Computed values

According to r2SCAN+rVV10, PtLi2Br6 [P-31m] has a hull distance of 0.0 meV/atom, a cohesive energy of 3.02 eV per atom, a theoretical density of 4.98 g/cm³ and a formation enthalpy with spin-orbit coupling of -0.984 eV per atom.
At the r²SCAN level, Rh2MnS4 [Fd-3m] shows a hull distance of 0.0 meV/atom, a cohesive energy of 4.48 eV per atom and a theoretical density of 5.15 g/cm³.